| compound | space group | theory | real part of the relative permittivity at 633 nm | ε_2 at 633 nm |
|---|---|---|---|---|
| Ca3Pd4Al4 | I-43m | r2SCAN | -11 | 16 |